First-principles data

We ran r2SCAN with HSE06 band edges on the point defect Ni_Ta in baddeleyite-type TaON (at the allowed chemical potentials that minimize its formation energy) (remark: further charges may be stable) and found that its formation energy with Fermi level at valence band top (charge +3) is 2.50 eV, its formation energy with Fermi level at valence band top (charge +2) is 3.48 eV, its formation energy with Fermi level at valence band top (charge +1) is 4.84 eV, its formation energy with Fermi level at valence band top (charge 0) is 6.56 eV, its formation energy with Fermi level at valence band top (charge -1) is 7.96 eV and its formation energy with Fermi level at valence band top (charge -2) is 9.47 eV.
When monoclinic NpAc2Cs2S6 [C2/m, monoclinic] is calculated with r2SCAN+rVV10, the energy above hull is 51 meV/atom, the cohesive energy is 5.04 eV/atom, the density is 4.88 g/cm³ and the formation energy with spin-orbit coupling is -2.070 eV/atom.